Calculations on LuOI [#129] with r2SCAN meta-GGA yield a unit cell volume of 141.5 Å³ and a number of atoms in the cell of 6. With r2SCAN meta-GGA, we obtain for MoCo7 [P-6m2] (remark: doubtful) a unit cell volume (8 atoms) of 89.08 Å³.